formula & symmetry & functional & result \\
\hline
BiAlO$_{4}$ & I4$_{1}$md, No. 109 & DFT (r2SCAN) & magnetic moment 0.00 μB/formula unit \\
Na$_{2}$AgRuF$_{8}$ & Cmmm, No. 65 & DFT (r2SCAN) & magnetic moment per formula unit 0.00 μB \\
NaP$_{2}$N$_{3}$F$_{2}$ & Cm, No. 8 & hybrid DFT (HSE06) & magnetic moment per formula unit 0.00 μB \\
Bi$_{2}$CdTcO$_{6}$ & R3, No. 146 & DFT (r2SCAN) & net magnetic moment per formula unit 0.00 μB \\